Calculated properties

r2SCAN meta-GGA predicts that Sn3Au8Sr3 in Pnnm, no. 58 has a permittivity at 633 nm (ε1) of -6.6 and a permittivity at 633 nm (ε2) of 20.